DFT results

RPBE predicts that Na₂Zn₃(SeO₃)₄ (space group C2/c, #15) has a cell volume (84 atoms) of 1407 Å³. TM gives HfZrBi (space group I4/mmm, #139) a conventional cell volume (Z = 4) of 276.9 Å³. SevenNet-0 (machine-learned potential) predicts that BaMgAlSn₂ (space group I4̄m2, #119) has a unit cell volume of 291.0 Å³ and a number of atoms in the cell of 10. DFT (PBE) gives GaAlSbAs (space group Cm, #8) a unit-cell volume (8 atoms) of 213.6 Å³. DFT (PBEsol) predicts that MgZrZnSn (space group Pmmm, #47) has a unit-cell volume (Z = 1) of 76.49 Å³. PET-OMat-S (machine-learned potential) predicts that PbGe₃ (space group P6₃mc, #186) has a unit cell volume (Z = 2) of 229.3 Å³. DFT (PBE) gives In4P2AsSb (space group Pm) a unit cell volume (8 atoms) of 237.2 Å³ and a volume per atom of 29.65 Å³. r2SCAN meta-GGA gives CsCH₃ (space group P6₃mc, #186) a unit-cell volume (Z = 2) of 170.7 Å³. r2SCAN+U predicts that Li₃Fe(PO₄)₂ (space group C2/m, #12) has a cell volume of 269.6 Å³, a number of atoms in the cell of 28 and a volume per atom of 9.630 Å³. DFT (PBEsol) predicts that RhCo₇ (space group Fm3̄m, #225) has a volume of the unit cell of 349.5 Å³, a number of formula units Z of 4 and a volume per atom of 10.92 Å³. r2SCAN+rVV10 gives SiSe₂ (space group P3̄m1, #164) a unit cell volume (3 atoms) of 65.04 Å³. r2SCAN meta-GGA predicts that MoAuAl (space group P4₁22, #91) has a cell volume of 190.0 Å³, a number of formula units Z of 4 and a volume per atom of 15.83 Å³. DFT (PBEsol) gives Sc₂Co₃Al (space group R3̄m, #166) a cell volume (hexagonal axes, 18 atoms) of 247.0 Å³. DFT (PBEsol) gives OsB (space group P-6m2) a unit cell volume of 20.42 Å³, a number of atoms in the cell of 2 and a volume per atom of 10.21 Å³. r2SCAN meta-GGA gives ScCuSn (space group F-43m) a volume of the conventional unit cell of 237.8 Å³, a number of atoms in the cell of 12 and a volume per atom of 19.82 Å³. r2SCAN+rVV10 gives Li₃TcO₅ (space group P1̄, #2) a cell volume V of 167.6 Å³, a number of atoms in the cell of 18 and a volume per atom of 9.310 Å³.